Simulation summary

Compound; Space group; Theory; Remark; Net moment per formula unit [μB]
Sr3Mg4Si4 (strontium magnesium silicide); Immm, no. 71; r2SCAN; -; 0.00
TaNbFe2Co2Ga2; P-4m2, no. 115; PBEsol; another spin order may be lower; 2.00